| crystal | space group | case | method | remark | result |
|---|---|---|---|---|---|
| AgScCr₂O₈·2H₂O | No. 2 | free carriers (electrons) | r2SCAN+SOC | - | Seebeck coefficient (1e+18 cm⁻³ doping, 300 K) -731 uV/K; Seebeck coefficient (1e+19 cm⁻³ doping, 300 K) -532 uV/K; Seebeck coefficient (1e+20 cm⁻³ doping, 300 K) -335 uV/K; Seebeck coefficient (1e+21 cm⁻³ doping, 300 K) -147 uV/K |
| CrYTlCl₆ | No. 5 | - | r2SCAN+U+rVV10 shifted to the HSE06 gap | - | photon energy at which the direct absorption coefficient reaches 1 μm⁻¹ 3.34 eV; calculated E_onset − Eg 0.05 eV; photon energy at which the direct absorption coefficient reaches 10 μm⁻¹ 5.96 eV; α_direct at λ = 589 nm 0.00 per μm; ideal PCE at 0.5 μm absorber thickness (direct transitions only) 0.8 % |
| Fe3(BO3)2 | Pnnm | - | r2SCAN+U | - | root-mean-square displacement of Fe along one axis at 298 K 0.079 angstrom; root-mean-square displacement of B along one axis at 298 K 0.073 angstrom; root-mean-square displacement of O along one axis at 298 K 0.081 angstrom |
| AlSiCN | No. 31 | temperature: 300 | r2SCAN | - | κL along the highest-κ direction at 300 K (r2SCAN, BTE) 294.06 W m-1 K-1; average lattice thermal conductivity κL at 300 K without isotope scattering (Boltzmann transport equation, r2SCAN) 262.03 W m-1 K-1; four-phonon (4ph) share of scattering among the phonons responsible for heat transport at 300 K from the Peierls–Boltzmann equation in r2SCAN 1.6 %; phonon mean free path at 50% cumulative lattice thermal conductivity at 300 K (BTE, r2SCAN) 442.6 nm; phononic thermal conductivity κph parallel to the crystallographic a axis at 300 K from the BTE at the r2SCAN level 294.06 W m-1 K-1; r2SCAN lattice thermal conductivity κL in the b direction at 300 K from the phonon Boltzmann equation 237.53 W m-1 K-1 |
| Y2Pd6B | R-3m | - | r2SCAN | - | real part of the relative permittivity at 633 nm 6.5; ε2 at 633 nm 22 |
| WMo₂B₆ | No. 166 | - | PBEsol | - | formation energy -0.29 eV atom⁻¹ |
| Au₃Ca₂P | No. 25 | - | r2SCAN | - | unscreened Drude ħω_p 4.74 eV; lowest of the three principal unscreened plasma energies 3.91 eV; lowest bulk plasmon energy 11.71 eV; fraction of incident sunlight absorbed by an opaque specimen 50 %; daylight transmittance of a 10 nm film 47 %; hyperbolic bandwidth 0.16 eV |
| ZrHfO₄ | No. 115 | (001) slab, O-terminated, with Zr beneath, from the bulk band edges | HSE06 | - | surface ionization potential 8.92 eV |
| Cu2SiSeS2 | Imm2 | - | r2SCAN | - | centre of the most intense infrared absorption band 286 cm^-1; integrated intensity of the strongest infrared absorption band 605 km/mol; ΣI_IR 1548 km/mol; highest polar LO phonon frequency 571 cm^-1 |
| TiGa₂InP₄ | No. 111 | - | HSE06 | - | magnetic moment 0.12 μB per atom |
| Cu₂YO₄ | No. 15 | - | r2SCAN | - | bulk modulus 175 GPa |
| Ho₄Na₅Si₄O₁₆F | No. 82 | - | r2SCAN | - | bulk modulus divided by modulus of rigidity 2.12; longitudinal wave speed cL 6.03 km s⁻¹; sound velocity vT (shear mode) 3.24 km s⁻¹; average sound speed v_avg 3.62 km s⁻¹; θ_Debye 473 K; κL,min 1.3 W m-1 K-1 |
| AlDy₇S₅ | No. 12 | - | r2SCAN | 4f levels left out | calculated bandgap 0.00 eV |
| Pd₂CaSi₂ | No. 139 | - | r2SCAN | - | root-mean-square displacement of Ca along one axis at 298 K 0.088 angstrom; root-mean-square displacement of Pd along one axis at 298 K 0.082 angstrom; root-mean-square displacement of Si along one axis at 298 K 0.081 angstrom |
| ScNaS₂ | No. 166 | temp. 600 K | r2SCAN | - | median phonon group velocity (heat-carrying modes, minimum-κ direction) 2.0 km s⁻¹; median relaxation time of heat-carrying phonons along the lowest-κ direction 2.6 ps |
| Hf3Os2Au2 | P4/mmm | - | r2SCAN | - | calculated bandgap 0.00 eV |